When a 2D form of PtPBr (P3m1, no. 156) (2L) is calculated with PET-OMat-S (machine-learned potential) (remark: doubtful: it includes the strain energy of another functional's geometry), the energy of cleavage is -0.1 J/m².
When Li11BiO7 (C2/c, no. 15) is calculated with r²SCAN, the calculated smallest valence-to-conduction band separation at the same k-point is 1.98 eV.
We ran PBEsol against the same mixture on Hf2Ni3Ge4 (Cmce, no. 64) (compare: mixture) and found that its formation energy with respect to competing phases (PBEsol) is 14 meV atom⁻¹.
When fcc La (Fm-3m, no. 225) (-1% (001) biaxial strain) is calculated with PBEsol, the density of states N(E) averaged over approximately E_F ± 0.2 eV is 1.754 states/eV per atom, the average Fermi velocity is 4.761 10⁵ m/s, the orientationally averaged unscreened plasma frequency is 6.188 eV, the unscreened plasma energy in the basal plane is 6.193 eV, the bare c-axis plasma frequency ω_p,c is 6.180 eV and the ρ × λ (directional average) is 6.789 10⁻¹⁶ Ω m².
We ran LAK on Sr3Ca3P4 (R32, no. 155) and found that its ΔE_f is -1.2 eV per atom.
When CsAgCuF6 (C2/c, no. 15) is calculated with r²SCAN, the net magnetic moment μ is 0.0 Bohr magnetons per atom.
We ran r2SCAN+D3 on Ta3SI4Br3 (P3m1, no. 156) and found that its energy per unit area required to peel a layer from the bulk is 22.5 meV Å⁻².
We ran r²SCAN on Hf2Al4C5 (R-3m, no. 166) and found that its mass density is 6.71 g/cm3, its energy relative to the most stable decomposition products is 19 meV atom⁻¹, its cohesion energy is 6.45 eV per atom and its DOS at E_F is 0.16 per eV per atom.
We ran r²SCAN on AlO(OH) (R3m, no. 160) and found that its potential well depth ΔE of the polar state is 11.6 meV atom⁻¹ and its polarization switching barrier is 11.6 meV atom⁻¹.
We ran PBEsol on HfTaC (P3m1, no. 156) and found that its frequency of the lowest Γ-point optical mode (negative values denote imaginary frequencies) is 115.0 cm-1.
We ran r²SCAN on PtBe (Pm-3m) and found that its mass density is 14.96 g/cm3, its cohesion energy is 5.50 eV per atom and its DOS at E_F is 0.41 per eV per atom.
When K3IO (Pm-3m, no. 221) is calculated with r²SCAN, the calculated band gap E_g is 1.6 eV.